Computed values

We ran DFT-r2SCAN on BaH2 in Pnma (at 300 K) and found that its κ_L ∥ a (within one 100 nm grain) is 3.7 W m⁻¹ K⁻¹, its κ_L ∥ b (within one 100 nm grain) is 4.3 W m⁻¹ K⁻¹ and its phonon thermal conductivity in the c direction inside one 100 nm grain is 3.7 W m⁻¹ K⁻¹. We ran DFT-r2SCAN on Cs2SnAs2O6 in P-3m1 (at 600 K) and found that its κ_L ∥ a (within one 100 nm grain) is 1.6 W m⁻¹ K⁻¹, its κ_L ∥ b (within one 100 nm grain) is 1.6 W m⁻¹ K⁻¹ and its phonon thermal conductivity in the c direction inside one 100 nm grain is 0.34 W m⁻¹ K⁻¹. When tetragonal Zn3BeO4 in I-42m (evaluated at temperature T = 300 K) is calculated with DFT-r2SCAN, the κ_L ∥ a (within one 100 nm grain) is 11 W m⁻¹ K⁻¹, the κ_L ∥ b (within one 100 nm grain) is 11 W m⁻¹ K⁻¹ and the phonon thermal conductivity in the c direction inside one 100 nm grain is 9.4 W m⁻¹ K⁻¹. We ran DFT-r2SCAN on orthorhombic InAl2N3 in Cmc21 (evaluated at temperature T = 600 K) and found that its κ_L ∥ a (within one 100 nm grain) is 8.2 W m⁻¹ K⁻¹, its κ_L ∥ b (within one 100 nm grain) is 9.1 W m⁻¹ K⁻¹ and its phonon thermal conductivity in the c direction inside one 100 nm grain is 12 W m⁻¹ K⁻¹. We ran DFT-r2SCAN on trigonal LaPtAlO6 in P312 (evaluated at temperature T = 600 K) and found that its κ_L ∥ a (within one 100 nm grain) is 1.9 W m⁻¹ K⁻¹, its κ_L ∥ b (within one 100 nm grain) is 1.9 W m⁻¹ K⁻¹ and its phonon thermal conductivity in the c direction inside one 100 nm grain is 1.7 W m⁻¹ K⁻¹. When HfTiO4 in P21212 (at 300 K) is calculated with DFT-r2SCAN, the κ_L ∥ a (within one 100 nm grain) is 3.6 W m⁻¹ K⁻¹, the κ_L ∥ b (within one 100 nm grain) is 4.7 W m⁻¹ K⁻¹ and the phonon thermal conductivity in the c direction inside one 100 nm grain is 2.3 W m⁻¹ K⁻¹. We ran DFT-r2SCAN on triclinic PdP3O9 in P-1 (evaluated at temperature T = 300 K) and found that its κ_L ∥ a (within one 100 nm grain) is 2.9 W m⁻¹ K⁻¹, its κ_L ∥ b (within one 100 nm grain) is 3.1 W m⁻¹ K⁻¹ and its phonon thermal conductivity in the c direction inside one 100 nm grain is 3.6 W m⁻¹ K⁻¹. We ran r2SCAN+U on orthorhombic SrCr2O4 in Pmmn (evaluated at temperature T = 300 K) and found that its κ_L ∥ a (within one 100 nm grain) is 13 W m⁻¹ K⁻¹, its κ_L ∥ b (within one 100 nm grain) is 4.9 W m⁻¹ K⁻¹ and its phonon thermal conductivity in the c direction inside one 100 nm grain is 13 W m⁻¹ K⁻¹. When monoclinic Sm2Ta2O7Cl2 in C2/m (evaluated at temperature T = 600 K) is calculated with DFT-r2SCAN, the κ_L ∥ a (within one 100 nm grain) is 1.8 W m⁻¹ K⁻¹, the κ_L ∥ b (within one 100 nm grain) is 4.3 W m⁻¹ K⁻¹ and the phonon thermal conductivity in the c direction inside one 100 nm grain is 1.9 W m⁻¹ K⁻¹. When orthorhombic ZnInMoO4 in Imma (evaluated at temperature T = 300 K) is calculated with r2SCAN+U, the κ_L ∥ a (within one 100 nm grain) is 9.6 W m⁻¹ K⁻¹, the κ_L ∥ b (within one 100 nm grain) is 7.9 W m⁻¹ K⁻¹ and the phonon thermal conductivity in the c direction inside one 100 nm grain is 8.7 W m⁻¹ K⁻¹. We ran DFT-r2SCAN on tetragonal BaLa2ZnS5 in I4/mcm (evaluated at temperature T = 300 K) and found that its κ_L ∥ a (within one 100 nm grain) is 1.1 W m⁻¹ K⁻¹, its κ_L ∥ b (within one 100 nm grain) is 1.1 W m⁻¹ K⁻¹ and its phonon thermal conductivity in the c direction inside one 100 nm grain is 1.1 W m⁻¹ K⁻¹. We ran DFT-r2SCAN on trigonal MgCO3 in P321 (evaluated at temperature T = 300 K) and found that its κ_L ∥ a (within one 100 nm grain) is 8.1 W m⁻¹ K⁻¹, its κ_L ∥ b (within one 100 nm grain) is 8.1 W m⁻¹ K⁻¹ and its phonon thermal conductivity in the c direction inside one 100 nm grain is 6.3 W m⁻¹ K⁻¹. We ran DFT-r2SCAN on monoclinic CuNb2O6 in C2 (evaluated at temperature T = 300 K) and found that its κ_L ∥ a (within one 100 nm grain) is 1.6 W m⁻¹ K⁻¹, its κ_L ∥ b (within one 100 nm grain) is 2.1 W m⁻¹ K⁻¹ and its phonon thermal conductivity in the c direction inside one 100 nm grain is 2.4 W m⁻¹ K⁻¹. We ran r2SCAN+rVV10 on trigonal SrMn2Sb2 in P-3m1 (evaluated at temperature T = 300 K) and found that its κ_L ∥ a (within one 100 nm grain) is 4.4 W m⁻¹ K⁻¹, its κ_L ∥ b (within one 100 nm grain) is 4.4 W m⁻¹ K⁻¹ and its phonon thermal conductivity in the c direction inside one 100 nm grain is 3.9 W m⁻¹ K⁻¹. We ran DFT-r2SCAN on Ba3Si6O9N4 in P3 (at 300 K) and found that its κ_L ∥ a (within one 100 nm grain) is 2.7 W m⁻¹ K⁻¹, its κ_L ∥ b (within one 100 nm grain) is 2.7 W m⁻¹ K⁻¹ and its phonon thermal conductivity in the c direction inside one 100 nm grain is 1.6 W m⁻¹ K⁻¹. We ran DFT-r2SCAN on BaSrZn2O2Se2 in P3m1 (at 300 K) and found that its κ_L ∥ a (within one 100 nm grain) is 3.2 W m⁻¹ K⁻¹, its κ_L ∥ b (within one 100 nm grain) is 3.2 W m⁻¹ K⁻¹ and its phonon thermal conductivity in the c direction inside one 100 nm grain is 1.4 W m⁻¹ K⁻¹.